{"formula": "La3AgSiS7", "sg": "P63", "xc": "DFT (PBEsol)", "unit cell volume [Å³]": 530.3, "number of atoms in the cell": 24, "volume per atom [Å³]": 22.09}
{"formula": "InGa₃Se₄", "sg": "P3m1", "xc": "PBE+D3(BJ)", "unit cell volume [Å³]": 204.4, "number of formula units Z": 1}
{"formula": "Sc₂AsN", "sg": "P4/mmm", "xc": "PET-OMat-S (machine-learned potential)", "unit cell volume [Å³]": 65.51, "number of atoms in the cell": 4}
{"formula": "CuMgNi3O5", "sg": "C2", "xc": "DFT (r2SCAN)", "unit cell volume (40 atoms) [Å³]": 368.4}
{"formula": "Cd2Hg2SeS3", "sg": "Cm", "xc": "SevenNet-0+D3(BJ) (machine-learned potential)", "unit cell volume (16 atoms) [Å³]": 424.2}
{"formula": "ZnHgSSe", "sg": "P3m1", "xc": "DFT (r2SCAN)", "unit cell volume [Å³]": 97.48, "number of formula units Z": 1}
{"formula": "chalcopyrite BeGeAs₂", "xc": "PET-OMat-S (machine-learned potential)", "unit cell volume [Å³]": 325.1, "number of atoms in the cell": 16}
{"formula": "TaVSi", "sg": "P4/nmm", "xc": "DFT (PBEsol)", "unit cell volume [Å³]": 85.84, "number of atoms in the cell": 6}
{"formula": "Sc₂Al₂AsS₃", "sg": "Imm2", "xc": "DFT (PBEsol)", "unit cell volume (16 atoms) [Å³]": 282.4, "volume per atom [Å³]": 17.65}
{"formula": "NiGa2Se4", "sg": "P-42m", "xc": "WC", "unit cell volume [Å³]": 157.5, "number of atoms in the cell": 7}
{"formula": "Ga₂In₅As₂Sb₅", "sg": "R3m", "xc": "hybrid DFT (HSE06)", "unit cell volume (hexagonal axes, 42 atoms) [Å³]": 1320}
{"formula": "Hf₄BN₃", "sg": "P4/mmm", "xc": "DFT (r2SCAN)", "unit cell volume [Å³]": 97.28, "number of atoms in the cell": 8}
{"formula": "vanadium trioxide (V₂O₃)", "sg": "R-3m", "xc": "PET-OMAD-S (machine-learned potential)", "unit cell volume (hexagonal axes, Z = 3) [Å³]": 270.5}
{"formula": "W₃V", "sg": "Cmmm", "xc": "r2SCAN+rVV10", "unit cell volume (8 atoms) [Å³]": 121.2}
{"formula": "Ta₅C₄N", "sg": "R-3m", "xc": "DFT (PBEsol)", "unit cell volume (hexagonal axes, 30 atoms) [Å³]": 325.9, "volume per atom [Å³]": 10.86}
{"formula": "NdSCl", "sg": "P2₁/c", "xc": "r2SCAN+rVV10", "unit cell volume [Å³]": 322.7, "number of atoms in the cell": 12}
{"formula": "HgZn6Te7", "sg": "R3m", "xc": "Stillinger-Weber (force field)", "unit cell volume (hexagonal axes) [Å³]": 1222, "number of atoms in the cell": 42, "volume per atom [Å³]": 29.09}
{"formula": "Hf₂ZrGe₂C₂", "sg": "P-3m1", "xc": "DFT (r2SCAN)", "unit cell volume (7 atoms) [Å³]": 106.6}
{"formula": "ordered In₀.₅Al₀.₅N", "sg": "P3m1", "xc": "PET-MAD-S 1.6 (machine-learned potential)", "unit cell volume (16 atoms) [Å³]": 206.5}
{"formula": "Hf₂NbTi₂C₅", "sg": "R3m", "xc": "DFT (PBE)", "unit cell volume (hexagonal axes, Z = 3) [Å³]": 340.6}
{"formula": "NiAs-type magnesium selenide", "xc": "PBE0", "unit cell volume (4 atoms) [Å³]": 81.53, "volume per atom [Å³]": 20.38}
{"formula": "GaAl₅P₅As", "sg": "Cm", "xc": "optB88-vdW", "unit cell volume (Z = 2) [Å³]": 511.4}
{"formula": "Sr₄Sb₂O", "sg": "I4mm", "xc": "PET-OMAD-S (machine-learned potential)", "unit cell volume (14 atoms) [Å³]": 415.4}
{"formula": "Ti2NbB4", "sg": "Immm", "xc": "DFT (r2SCAN)", "unit cell volume [Å³]": 139.0, "number of formula units Z": 2}
{"formula": "WCu₄", "sg": "I4/mmm", "xc": "DFT (PBEsol)", "unit cell volume [Å³]": 122.8, "number of atoms in the cell": 10, "volume per atom [Å³]": 12.28}
{"formula": "L12-ordered CuAu₃", "xc": "DFT (r2SCAN)", "unit cell volume [Å³]": 64.48, "number of formula units Z": 1, "volume per atom [Å³]": 16.12}
{"formula": "AlGeSe₃", "sg": "P-31m", "xc": "rev-vdW-DF2", "unit cell volume (Z = 2) [Å³]": 236.9}
{"formula": "MgTiVB₂N₂", "sg": "R3m", "xc": "DFT (r2SCAN)", "unit cell volume (hexagonal axes, 21 atoms) [Å³]": 187.7, "volume per atom [Å³]": 8.940}
{"formula": "CsNi₆In₄Sb₄", "sg": "P6/mmm", "xc": "r2SCAN+rVV10", "unit cell volume (15 atoms) [Å³]": 328.1, "volume per atom [Å³]": 21.87}
{"formula": "Cu₅ZnSe", "sg": "P4/mmm", "xc": "DFT (LDA)", "unit cell volume [Å³]": 90.90, "number of formula units Z": 1}
{"formula": "Sc6GeTe3Se2", "sg": "C2/m", "xc": "DFT (r2SCAN)", "unit cell volume (24 atoms) [Å³]": 552.7}
{"formula": "ZrNiSb", "sg": "P6₃mc", "xc": "DFT (PBEsol)", "unit cell volume (Z = 2) [Å³]": 106.6}